Calculated properties

Q: What does r2SCAN give for the palladium silver antimonide Pd12Ag3Sb (No. 123)?
A: The net spin moment (with spin-orbit coupling) is 0.93 μB per formula unit.

Task: estimate the TM result for the Li-Th-Bi compound Li2ThBi2 (No. 164).
Answer: hole mass (harmonic mean over directions) 0.270 m_e

Q: What does r2SCAN+U give for the nickel palladium fluoride NiPdF5 (No. 2)?
A: The energy above hull is 83 meV/atom and the density is 4.63 g/cm³.

Task: estimate the PET-MAD-S 1.6+D3(BJ) (machine-learned potential) result for ZnAsS3 (C2/m) (+1% biaxial strain in the (001) plane) (remark: without LO-TO splitting).
Answer: top optical phonon 418 cm-1